Na2MgHfTe4 [P2/m] by r²SCAN + spin-orbit coupling → valence-band spin splitting Δv 0.00 meV, spin-splitting coefficient αVB 0.00 eV Å, energy separation of the spin-split conduction bands 0.00 meV, conduction-band spin-splitting coefficient α 0.00 eV Å
Ca6Ge2O [Fm-3m] by r²SCAN + spin-orbit coupling → valence-band spin splitting Δv 0.00 meV, spin-splitting coefficient αVB 0.00 eV Å, energy separation of the spin-split conduction bands 0.00 meV, conduction-band spin-splitting coefficient α 0.00 eV Å
BaAuScSe2S [Cmcm] by r²SCAN + spin-orbit coupling → valence-band spin splitting Δv 0.00 meV, spin-splitting coefficient αVB 0.00 eV Å, energy separation of the spin-split conduction bands 0.00 meV, conduction-band spin-splitting coefficient α 0.00 eV Å
C16H14N4OS [P-1] by r²SCAN + spin-orbit coupling → valence-band spin splitting Δv 0.00 meV, spin-splitting coefficient αVB 0.00 eV Å, energy separation of the spin-split conduction bands 0.00 meV, conduction-band spin-splitting coefficient α 0.00 eV Å
LiGaBr3 [P21/m] by r²SCAN + spin-orbit coupling → valence-band spin splitting Δv 0.00 meV, spin-splitting coefficient αVB 0.00 eV Å, energy separation of the spin-split conduction bands 0.00 meV, conduction-band spin-splitting coefficient α 0.00 eV Å
cubic perovskite CsCdF3 by r²SCAN + spin-orbit coupling → valence-band spin splitting Δv 0.00 meV, spin-splitting coefficient αVB 0.00 eV Å, energy separation of the spin-split conduction bands 0.00 meV, conduction-band spin-splitting coefficient α 0.00 eV Å
GaGeI [Cmcm] by r²SCAN + spin-orbit coupling → valence-band spin splitting Δv 0.00 meV, spin-splitting coefficient αVB 0.00 eV Å, energy separation of the spin-split conduction bands 0.00 meV, conduction-band spin-splitting coefficient α 0.00 eV Å
BaSrTiO4 [I4mm] by r²SCAN + spin-orbit coupling → valence-band spin splitting Δv 48 meV, energy separation of the spin-split conduction bands 0.00 meV
RbAgSO4 [P31c] by r²SCAN + spin-orbit coupling → valence-band spin splitting Δv 1 meV, energy separation of the spin-split conduction bands 0.00 meV
C9H6FNO2 [P21/c] by r²SCAN + spin-orbit coupling → valence-band spin splitting Δv 0.00 meV, spin-splitting coefficient αVB 0.00 eV Å, energy separation of the spin-split conduction bands 0.00 meV, conduction-band spin-splitting coefficient α 0.00 eV Å
Cs3Tl3CdBr8 [R-3m] by r²SCAN + spin-orbit coupling → valence-band spin splitting Δv 0.00 meV, spin-splitting coefficient αVB 0.00 eV Å, energy separation of the spin-split conduction bands 0.00 meV, conduction-band spin-splitting coefficient α 0.00 eV Å
RbK2TlBr6 [R3] by r²SCAN + spin-orbit coupling → valence-band spin splitting Δv 24 meV, spin-splitting coefficient αVB 0.16 eV Å, energy separation of the spin-split conduction bands 0.00 meV
ordered Na0.5Li0.5Al2SiO6H [C2] by r²SCAN + spin-orbit coupling → valence-band spin splitting Δv 1 meV, energy separation of the spin-split conduction bands 0.00 meV
Mg(SCN)2·4H2O [P21/c] by r²SCAN + spin-orbit coupling → valence-band spin splitting Δv 0.00 meV, spin-splitting coefficient αVB 0.00 eV Å, energy separation of the spin-split conduction bands 0.00 meV, conduction-band spin-splitting coefficient α 0.00 eV Å
Ba2SnF8 [C2/m] by r²SCAN + spin-orbit coupling → valence-band spin splitting Δv 0.00 meV, spin-splitting coefficient αVB 0.00 eV Å, energy separation of the spin-split conduction bands 0.00 meV, conduction-band spin-splitting coefficient α 0.00 eV Å
γ-glycine (C2H5O2N) [P31] by r²SCAN + spin-orbit coupling → valence-band spin splitting Δv 2 meV, energy separation of the spin-split conduction bands 0.00 meV
calcite-type InBO3 by r²SCAN + spin-orbit coupling → valence-band spin splitting Δv 0.00 meV, spin-splitting coefficient αVB 0.00 eV Å, energy separation of the spin-split conduction bands 0.00 meV, conduction-band spin-splitting coefficient α 0.00 eV Å